Cu<sub>2</sub>CdGeSe<sub>2</sub>S<sub>2</sub> in Fmm2, antimony on the germanium site
functional: r²SCAN with HSE06 band edges
PL band width W(300 K) for hole capture by the 0 state: 0.27 eV

t-zirconium dioxide, tungsten on the zirconium site
functional: HSE06
PL band width W(300 K) for hole capture by the +1 state: 0.74 eV

Pt<sub>2</sub>SnS<sub>6</sub> in C2/m, chlorine on the sulfur site, Wyck. 4i, x/a = 0.33, y/b = 0, z/c = 0.9
functional: r²SCAN+rVV10 with HSE06 band edges
remark: further charges may be stable
PL band width W(300 K) for hole capture by the 0 state: 0.41 eV

Zn2Ti3O8 in P4332, V on Zn's site
functional: r²SCAN with HSE06 band edges
remark: further charges may be stable
PL band width W(300 K) for hole capture by the +2 state: 0.75 eV